Calculated properties

BeRbAs (C2/m, #12) / r²SCAN+rVV10 / conventional cell volume 311.9 Å³ / number of formula units Z 4 / volume per atom 25.99 Å³
PbGe (F-43m, #216) / PET-OMAD-S (machine-learned potential) / cell volume (8 atoms) 252.8 Å³
Ag4Zn2Ga (Cmmm) / r²SCAN / cell volume 238.2 Å³ / number of formula units Z 2
MgCaGe (P63/mmc, #194) / HISS / cell volume 141.3 Å³ / number of formula units Z 2
Au2Tm (I4/mmm, #139) / r²SCAN / unit cell volume 120.0 Å³ / number of formula units Z 2
strontium titanate (SrTiO3) (Amm2, #38) / MS2 (remark: doubtful) / volume of the unit cell 120.0 Å³ / number of formula units Z 2 / volume per atom 12.00 Å³
Ga2NiRh3 (P-3m1, #164) / PBEsol / unit cell volume (Z = 1) 77.77 Å³
Ta3W2Ru (Cmm2) / PBEsol / volume of the conventional unit cell 194.4 Å³ / number of formula units Z 2
TlLi7 (Fm-3m, #225) / r²SCAN / unit cell volume (Z = 4) 616.6 Å³
Mo (Im-3m) / r²SCAN / volume of the conventional unit cell 31.39 Å³ / number of atoms in the cell 2 / volume per atom 15.70 Å³
Al4TaSc (F-43m, #216) / PBEsol / cell volume (24 atoms) 393.5 Å³ / volume per atom 16.39 Å³
ε-ZrH2 (I4/mmm) / r²SCAN / unit cell volume (Z = 2) 54.96 Å³
LiTl2VO4 (Cmc21) / r²SCAN+rVV10 / unit-cell volume 512.0 Å³ / number of formula units Z 4 / volume per atom 16.00 Å³
Cu4Y3Si2 (C2/m, #12) / LDA / cell volume V 313.1 Å³ / number of atoms in the cell 18 / volume per atom 17.40 Å³
V2O (C222, #21) / PBE / unit cell volume (Z = 2) 67.87 Å³ / volume per atom 11.31 Å³
GaMn3Cr2 (P-3m1, #164) / r²SCAN / cell volume V (Z = 1) 86.10 Å³